Sr2RhSbO6 [#14], Li dopant on a Sr site, in the growth environment that most promotes this defect / r2SCAN with HSE06 band edges / ΔEf(q = 0) with the Fermi energy at the VBM 3.07 eV / ΔEf(q = -1) with the Fermi energy at the VBM 3.19 eV
ZnSe, In dopant on a Zn site, in the growth environment that most promotes this defect / r2SCAN with HSE06 band edges / ΔEf(q = +1) with the Fermi energy at the VBM -1.11 eV / ΔEf(q = 0) with the Fermi energy at the VBM 1.29 eV / ΔEf(q = -1) with the Fermi energy at the VBM 4.16 eV
β-B2O3 [#36], F dopant on an O site, Wyck. 4a, frac. coords. 0 0.25 0.93, most defect-favoring growth limit / r2SCAN with HSE06 band edges (remark: further charges may be stable) / ΔEf(q = +1) with the Fermi energy at the VBM -3.21 eV / ΔEf(q = -1) with the Fermi energy at the VBM 8.58 eV
Ga3Al2P3S3 [Pmm2], Si on Al's site, in the growth that favours it most / r2SCAN with HSE06 band edges / ΔEf(q = +1) with the Fermi energy at the VBM -0.80 eV / ΔEf(q = -1) with the Fermi energy at the VBM 3.61 eV
Ag2GaBSe4 [#82], Si dopant on a B site, in the growth environment that most promotes this defect / r2SCAN with HSE06 band edges (remark: further charges may be stable) / ΔEf(q = +1) with the Fermi energy at the VBM 0.05 eV / ΔEf(q = -1) with the Fermi energy at the VBM 3.75 eV
BaCu2SnS4 [P3121], Ba on Cu's site, in the growth that favours it most / r2SCAN with HSE06 band edges / ΔEf(q = +1) with the Fermi energy at the VBM 1.21 eV / ΔEf(q = 0) with the Fermi energy at the VBM 2.58 eV / ΔEf(q = -1) with the Fermi energy at the VBM 3.70 eV
tetragonal Ba2MgSi2O7, Al dopant on a Si site, in the growth environment that most promotes this defect / r2SCAN with HSE06 band edges (remark: further charges may be stable) / ΔEf(q = +1) with the Fermi energy at the VBM 1.72 eV / ΔEf(q = 0) with the Fermi energy at the VBM 1.51 eV / ΔEf(q = -1) with the Fermi energy at the VBM 3.48 eV
Mg2NbN3 [#15], vacancy on the Nb sublattice, in the growth environment that most promotes this defect / r2SCAN with HSE06 band edges (remark: further charges may be stable) / ΔEf(q = -5) with the Fermi energy at the VBM 14.86 eV
AgHg2AlS4 [#121], Mg dopant on an Al site, in the growth environment that most promotes this defect / r2SCAN with HSE06 band edges / ΔEf(q = +1) with the Fermi energy at the VBM 0.92 eV / ΔEf(q = 0) with the Fermi energy at the VBM 1.32 eV / ΔEf(q = -1) with the Fermi energy at the VBM 1.47 eV
ordered Mg0.5Zn0.5Se0.5S0.5 [#156], vacancy on the Se sublattice, in the growth environment that most promotes this defect / r2SCAN with HSE06 band edges (remark: further charges may be stable) / ΔEf(q = +2) with the Fermi energy at the VBM -0.92 eV / ΔEf(q = +1) with the Fermi energy at the VBM 0.50 eV / ΔEf(q = 0) with the Fermi energy at the VBM 2.18 eV
AgCuGa2Se4 [#82], Sr dopant on an Ag site, in the growth environment that most promotes this defect / r2SCAN with HSE06 band edges / ΔEf(q = +1) with the Fermi energy at the VBM 1.04 eV / ΔEf(q = 0) with the Fermi energy at the VBM 2.33 eV
LaBiCu2O2Se2 [#99], F dopant on an O site, in the growth environment that most promotes this defect / r2SCAN with HSE06 band edges / ΔEf(q = 0) with the Fermi energy at the VBM 1.35 eV